Calculated properties

chalcopyrite CdP2Sn | a photovoltaic cell's simulation (drift-diffusion, with HSE06's gap and AMSET on r²SCAN's bands) | cell efficiency under the lamp: 10.44 % | fill factor under the lamp: 64 % | short-circuit current per watt under the lamp: 441 mA/W | open-circuit voltage under the lamp: 0.37 V